| Formula | Symmetry | Method | Real part of the dielectric function at 633 nm | Imaginary part of the dielectric function at 633 nm |
|---|---|---|---|---|
| Pd2LaB2C | No. 139 | r²SCAN | 8.4 | 11 |
| In6AuCa | No. 123 | r²SCAN | -12 | 30 |
| Mo3Pt2N | P4132 | r²SCAN | 2.1 | 40 |
| GaMn2Ti5 | No. 139 | r²SCAN | 6.6 | 26 |
| SrNiPtAl5 | Imm2 | r²SCAN | -2.3 | 18 |
| RhCaGe3 | No. 107 | r²SCAN | -7.9 | 11 |
| PdRu4Ti5 | No. 123 | r²SCAN | 16 | 29 |
| BiRh2Mg | No. 139 | r²SCAN | -1.6 | 23 |
| In7Cu2La3 | No. 166 | r²SCAN | -4.2 | 28 |
| Ni3Sc | No. 221 | r²SCAN | 0.98 | 38 |
| Ir4FeTi5 | No. 123 | r²SCAN | 12 | 26 |
| InPd14Y | No. 123 | r²SCAN | -10 | 18 |
| Ga2Zr6B | No. 189 | r²SCAN | -3.5 | 19 |
| Al3NiCa | No. 11 | r²SCAN | -4.1 | 18 |
| Sc5PtCu2 | I4/mcm | r²SCAN | -4.3 | 14 |
| Ir2VTi | No. 123 | r²SCAN | 15 | 29 |
| IrRu3Sc2 | No. 194 | r²SCAN | -7.8 | 39 |
| AuSrBa | No. 156 | r2SCAN+rVV10 | -9.0 | 8.0 |
| Ni3Ca2Ge | No. 166 | r²SCAN | -7.7 | 9.9 |
| Ca3PtSi3 | C2/m | r²SCAN | 9.0 | 11 |
| Co3Ti2Zr | No. 123 | r²SCAN | 11 | 20 |
| Heusler Ni2MnSn | Fm-3m | r²SCAN | 0.74 | 14 |
| La2CoGa10 | I4/mmm | r²SCAN | -7.2 | 33 |
| Al2PtHf2 | No. 127 | r²SCAN | 8.9 | 23 |
| Sr3In2Ge2 | Immm | r²SCAN | 9.7 | 14 |
| ZrZnGa | P63/mmc | r²SCAN | 4.4 | 20 |
| Al5CuPdLa | No. 44 | r²SCAN | 1.1 | 31 |
| MgInBi2 | P4/mmm | r2SCAN+rVV10 | -16 | 26 |
| LaRhIrGe2 | I-4m2 | r²SCAN | 4.6 | 16 |
| AuAg2Pt | No. 12 | r²SCAN | -7.5 | 14 |
| Ag4TeSe | No. 38 | r²SCAN | 8.6 | 7.5 |
| SnPdLu | No. 189 | r²SCAN | -2.6 | 20 |